Simulation summary

We ran r2SCAN+rVV10 on Ag2MgSiSe4 (space group I-42m) (at 300 K) and found that its lattice heat conductivity is 0.67 W m⁻¹ K⁻¹, its isotopically pure lattice thermal conductivity is 0.68 W m⁻¹ K⁻¹, its polycrystalline lattice thermal conductivity (100 nm grain size) is 0.60 W m⁻¹ K⁻¹, its phonon thermal diffusivity is 0.43 mm²/s, its constant-volume volumetric heat capacity ρc_v is 1.55 MJ/(m³ K) and its mode-heat-capacity-weighted average anharmonic linewidth as a percentage of frequency is 7.8.
We ran r2SCAN+rVV10 on La10Si8O3 (space group P6/mmm) and found that its DFT (r2SCAN+rVV10) work of adhesion to the aluminum (111) surface is 1.66 J m⁻² and its wetting ratio Wad/2γ with Al(111) (r²SCAN+rVV10) is 0.755.